Calculated properties

DFT-r2SCAN gives HfZr2Pd2 (#127) a density of states at the Fermi energy including spin-orbit interaction of 0.91 per eV per atom.